Calculated properties

Calculations on FePd6Cu in P4/mmm with GGA-PBEsol yield a bulk resistivity at room temperature of 6.3 μΩ-cm.
Calculations on Sc2HfAl9 in P4/mmm with r²SCAN yield a bulk resistivity at room temperature of 9.4 μΩ-cm.
With r²SCAN, we obtain for Hf4Zr3N8 in C2/m a bulk resistivity at room temperature of 19.4 μΩ-cm.
With GGA-PBEsol, we obtain for CaAuSi3 in I4mm a bulk resistivity at room temperature of 22.3 μΩ-cm.
With r²SCAN, we obtain for ZrNbP in Pnma a bulk resistivity at room temperature of 37.0 μΩ-cm.
With r²SCAN, we obtain for TaRu7 in P-6m2 a bulk resistivity at room temperature of 24.0 μΩ-cm.
Calculations on Nb4CoP in P4/mcc with r²SCAN yield a bulk resistivity at room temperature of 110.0 μΩ-cm.
With r²SCAN, we obtain for Sc2Pt in Pnma a bulk resistivity at room temperature of 120.0 μΩ-cm.
Calculations on Ni8Ge2B3 in Pmmn with GGA-PBEsol yield a bulk resistivity at room temperature of 22.0 μΩ-cm.
Calculations on Hf4CN3 in Pm-3m with PBEsol with spin–orbit coupling yield a bulk resistivity at room temperature of 12.0 μΩ-cm.
With GGA-PBEsol, we obtain for Ta2Hf2Ru in I4/mmm a bulk resistivity at room temperature of 49.4 μΩ-cm.
With r²SCAN, we obtain for CoPdSn2 in P-3m1 a bulk resistivity at room temperature of 11.3 μΩ-cm.
With r²SCAN, we obtain for Li2MgZn in Fm-3m a bulk resistivity at room temperature of 10.1 μΩ-cm.
Calculations on Y3Mg3CuZn2 in P-62m with r²SCAN yield a bulk resistivity at room temperature of 44.0 μΩ-cm.
Calculations on CaGe3 in I4/mmm with r²SCAN yield a bulk resistivity at room temperature of 52.0 μΩ-cm.
Calculations on SrZn3Al4 in P4/mmm with GGA-PBEsol yield a bulk resistivity at room temperature of 9.6 μΩ-cm.
Calculations on AuCu5Sn2 in I4/mmm with GGA-PBEsol yield a bulk resistivity at room temperature of 9.1 μΩ-cm.
With GGA-PBEsol, we obtain for Sr2Y in I4/mmm a bulk resistivity at room temperature of 122.1 μΩ-cm.
With GGA-PBEsol, we obtain for MoWAl in I4mm a bulk resistivity at room temperature of 44.3 μΩ-cm.
Calculations on ZrTa3C4 in Pm-3m with PBEsol with spin–orbit coupling yield a bulk resistivity at room temperature of 17.0 μΩ-cm.
Calculations on Au3Cu in Cmmm with GGA-PBEsol yield a bulk resistivity at room temperature of 3.3 μΩ-cm. Experiment gives Au3Cu (disordered fcc (A1), Fm-3m) a resistivity of 2.3 μΩ cm (298 K, phonon part only, residual resistivity subtracted).
Calculations on Ti2NbW3N6 in R3 with r²SCAN (remark: doubtful: differences from other cells or methods may come from unequal k-meshes, smearings or other settings) yield a bulk resistivity at room temperature of 28.6 μΩ-cm.
With r²SCAN, we obtain for ordered Zr0.125Ti0.875N in Fm-3m a bulk resistivity at room temperature of 20.0 μΩ-cm.
With r²SCAN, we obtain for TiZrGe in P4/nmm (lattice parameters set to TiVGe values) a bulk resistivity at room temperature of 25.5 μΩ-cm.